Simulation summary

- tetragonal potassium palladium bromide K2PdBr4 in P4/mmm: r2SCAN, of the electrons alone, at long wavelengths birefringence 0.229, refractive index 1.752
- rhombohedral magnesium manganese nitride MgMnN2 in R-3m: DFT (r2SCAN) energy of formation -0.85 eV/atom
- Eu2BeSiF2 in R3m: DFT (r2SCAN) volume 17.9 Å³/atom
- hexagonal rubidium oxide RbO in P63/mmc: rev-vdW-DF2 volume 20.9 Å³/atom